Calculated properties

Crystal & Symmetry & Method & Mean formation energy of a set of vacancies [eV] \\
\hline
CaAl$_{5}$ & P6/mmm, no. 191 & r2SCAN & 0.58 \\
Nb$_{6}$V$_{7}$ & R-3m, no. 166 & r2SCAN & 2.79 \\
Fe8Co2Si & R-3m & r2SCAN & 1.58 \\
Rh$_{5}$HgGa$_{4}$ & P4/mmm, no. 123 & r2SCAN & 0.47 \\
Zr$_{4}$Fe$_{6}$RuAl & P-3m1, no. 164 & r2SCAN & 2.75 \\